DFT results

Within r2SCAN+rVV10, HgCr(BF4)2 (space group P-1) is found to have a unit cell volume (12 atoms) of 171.4 Å³.

Within r²SCAN, YMgAl₃ (space group Cmcm, No. 63) is found to have a unit cell volume (20 atoms) of 412.6 Å³.

Zr2Zn3Ge (space group Pmm2) was studied in N12, where its unit cell volume equals 100.3 Å³ and its number of atoms in the cell equals 6.

Within r²SCAN, HfZn (space group Pm3̄m, No. 221) is found to have a unit cell volume (Z = 1) of 35.36 Å³.

Within PBE, MgB₂ZrO₆ (space group R3̄, No. 148) is found to have a unit cell volume (hexagonal axes, Z = 3) of 304.9 Å³.

Within EAM (force field), PtCu₄ (space group I4/m, No. 87) is found to have a unit cell volume of 117.3 Å³, a number of formula units Z of 2 and a volume per atom of 11.73 Å³.

Mg₂Ru₂P (space group P4/mbm, No. 127) was studied in PET-OMat-S (machine-learned potential), where its unit cell volume equals 159.9 Å³, its number of formula units Z equals 2 and its volume per atom equals 15.99 Å³.

Within PBEsol, Pb₂MgGeSe₄ (space group Pmm2, No. 25) is found to have a unit cell volume (8 atoms) of 198.1 Å³.

ZrHfSi₂O₈ (space group Imm2, No. 44) was studied in SevenNet-0+D3(BJ) (machine-learned potential), where its unit cell volume equals 247.0 Å³ and its number of formula units Z equals 2.

BaAs₂O₆ (space group P3̄1m, No. 162) was studied in r²SCAN, where its unit cell volume equals 122.0 Å³ and its number of formula units Z equals 1.

InAl₃P₃As (space group Amm2, No. 38) was studied in MACE-MPA-0+D3(BJ) (machine-learned potential), where its unit cell volume equals 352.7 Å³ and its number of atoms in the cell equals 16.

PtNiCu₃Al₅ (space group P4mm, No. 99) was studied in MACE-MPA-0 (machine-learned potential), where its unit cell volume (10 atoms) equals 131.6 Å³.